First-principles data

HSE predicts that LiTaO3 (space group R-3c) has an ε_inf of 4.53, a wavenumber of the lowest optical phonon at the Γ point of -166 cm-1 and a highest Γ-point phonon frequency including LO–TO splitting of 931 cm-1. Experiment gives LiTaO3 (R3c) an electronic permittivity of 4.73 (single crystal, at 500 nm, in the basal plane, square of index near 500 nm, not long-wavelength limit).
HSE gives Ta2Pd2GaAl (space group P-4m2) an ε_inf of 22.56, a wavenumber of the lowest optical phonon at the Γ point of 123 cm-1 and a highest Γ-point phonon frequency including LO–TO splitting of 314 cm-1.
r²SCAN predicts that Na2BaMgV2O8 (space group P-3) has an ε_inf of 3.27, a wavenumber of the lowest optical phonon at the Γ point of 67 cm-1 and a highest Γ-point phonon frequency including LO–TO splitting of 952 cm-1.
r²SCAN gives ZrTiO4 (space group Pca21) an ε_inf of 5.62, a wavenumber of the lowest optical phonon at the Γ point of 99 cm-1, a highest Γ-point phonon frequency including LO–TO splitting of 866 cm-1 and an average polar-mode frequency ⟨ω⟩ of 181 cm-1.